monoclinic OsSbSe in P2₁/c, N substitutional on Se, at the chemical potential limit most favorable to the defect by r2SCAN with HSE06 band edges (remark: further charges may be stable) => defect formation energy of the +1 charge state for E_F at the valence band edge 3.14 eV, defect formation energy of the 0 charge state for E_F at the valence band edge 3.92 eV, defect formation energy of the -1 charge state for E_F at the valence band edge 4.64 eV
HfRhIrCu in Pmmm by r2SCAN meta-GGA => real permittivity ε′ at 633 nm 16, imaginary part of the dielectric constant at a wavelength of 633 nm 32
alpha-iron, (321) surface by r2SCAN meta-GGA => surface energy 2.61 J/m^2 [observed: Fe (Im-3m): mean surface energy = 2.1 J/m² (generally measured just below the melting point)]
hexagonal YSc₂Bi₂Te in P6₃/mmc by r2SCAN meta-GGA => formation energy per atom -1.10 eV atom⁻¹
tetragonal AlB₂P₂As in I4̄m2, (100) biaxial strain, ε = -1.5% by DFT (PBEsol) => wavenumber of the lowest-lying optical phonon at the Brillouin zone centre (negative if imaginary) 136.8 cm⁻¹, directionally averaged lattice thermal conductivity κ_L at 300 K 117.9 W m-1 K-1, κ_L (⊥ c, 300 K) 140.7 W m-1 K-1, isotropic average of the lattice thermal conductivity tensor at 300 K in the absence of isotopic disorder 120.2 W m-1 K-1
vacancy-ordered double perovskite cesium tellurium chloride by HSE06+BSE => E_b (lowest direct exciton) 0.852 eV, lowest dipole-allowed exciton energy 2.746 eV, index of refraction n at a wavelength of 589 nm accounting for electron-hole attraction 2.084
orthorhombic GaVO₄ (gallium vanadate) in Cmcm, keeping the AlVO₄ lattice by DFT (PBEsol) (remark: doubtful) => electron band mass 2.74 m_0
monoclinic C₁₆H₂₀N₂O in C2 by r2SCAN+rVV10 => electron occupation of the 2p subshell per carbon atom 2.9, mean energy of the filled carbon 2p states measured from the valence band edge -4.86 eV, electron occupation of the 1s subshell per hydrogen atom 0.7, mean energy of the filled hydrogen 1s states measured from the valence band edge -5.81 eV, electron occupation of the 2p subshell per oxygen atom 4.7, mean energy of the filled oxygen 2p states measured from the valence band edge -3.29 eV
trigonal PdZrTe₂ in P3m1 by r2SCAN+rVV10 => V_zz(Zr) 3.01 ×10²¹ V/m², η of the EFG at Zr 0.00, absolute value of eQV_zz/h at the zirconium nucleus 12.8 MHz, highest-frequency Zr NQR line 3.85 MHz
Nb2Co3Ga in P63/mmc by r2SCAN meta-GGA => V_zz(Nb) -3.63 ×10²¹ V/m², η of the EFG at Nb 0.00, absolute value of eQV_zz/h at the niobium nucleus 28.1 MHz, highest-frequency Nb NQR line 4.68 MHz, V_zz(Co) -2.29 ×10²¹ V/m², η of the EFG at Co 0.11
monoclinic SnF₂ (stannous fluoride) in Cc by r2SCAN+rVV10 => computed E_g 3.35 eV
P213 PtAl(100) on I41/amd Mo2N(001) by r2SCAN+rVV10 => work of interfacial separation 2.70 J/m^2, shortest nearest-neighbour distance across the interface 2.34 Å, contact potential V_c 0.795 eV
tetragonal Ca₂ZnSbN in P4/mmm by r2SCAN meta-GGA => B_0 70 GPa
double perovskite NaSm₂IrO₆ by r2SCAN meta-GGA => elastic tensor component C11 190 GPa, elastic tensor component C12 105 GPa, elastic tensor component C13 82.0 GPa, elastic tensor component C22 226 GPa, elastic tensor component C23 93.8 GPa, elastic tensor component C33 196 GPa
CdI2-type hafnium diselenide, As substitutional on Se, at the chemical potential limit most favorable to the defect by r2SCAN+rVV10 with HSE06 band edges (remark: further charges may be stable) => defect formation energy at mid-gap 1.01 eV
rhombohedral ZnInGaO₄ (indium gallium zinc oxide) in R3m, Au interstitial defect by DD-RSH-CAM (remark: further charges may be stable) => charge-state transition level (+3/+1) referenced to the VBM 1.78 eV, charge-state transition level (+3/+1) under the CBM 2.68 eV, charge-state transition level (+1/0) referenced to the VBM 4.44 eV, charge-state transition level (+1/0) under the CBM 0.03 eV